First-principles data

Sc3MnRb3Te8 (R-3m, no. 166) by r2SCAN+rVV10 => Mn 3d partial density of states at the Fermi level per eV per Mn atom 0.32, Sc 3d partial density of states at the Fermi level per eV per Sc atom 0.070, Te 5s partial density of states at the Fermi level per eV per Te atom 0.004, Te 5p partial density of states at the Fermi level per eV per Te atom 0.37
CoZrSc (Cm, no. 8) by DFT-r2SCAN => Sc 3d partial density of states at the Fermi level per eV per Sc atom 0.79, Zr 4d partial density of states at the Fermi level per eV per Zr atom 0.91, Co 3d partial density of states at the Fermi level per eV per Co atom 0.39